Simulation summary

GaMn4Ta3 [P4/mmm, No. 123] / DFT (r2SCAN) / logarithmic derivative of the magnetic moment with respect to volume 1.03 / B 171 GPa
BaCe(CO3)2F [R-3m] / r²SCAN+U / VB1–VB2 splitting in the spin channel of the VBM 0.00 eV / absolute energy difference between the majority- and minority-spin VBMs 1.83 eV
MgHg3S2Se2 [Fmm2] / B3PW91 / calculated band gap 1.3 eV
Sn2Zn2ScY [P63/mmc, No. 194] / DFT (r2SCAN) / mean atomic volume 22 Å3/atom